First-principles data

Task: estimate the HSE06 + SOC result for n-type conduction in triclinic C5H8LiNO4 (P1) (remark: The electrons are so heavy that they may hop rather than move in bands, which the calculation assumes).
Answer: absolute Seebeck coefficient S(T = 600 K) at doping level N = 1e+18 cm⁻³ -750 μV/K, absolute Seebeck coefficient S(T = 600 K) at doping level N = 1e+19 cm⁻³ -552 μV/K, absolute Seebeck coefficient S(T = 600 K) at doping level N = 1e+20 cm⁻³ -353 μV/K and absolute Seebeck coefficient S(T = 600 K) at doping level N = 1e+21 cm⁻³ -156 μV/K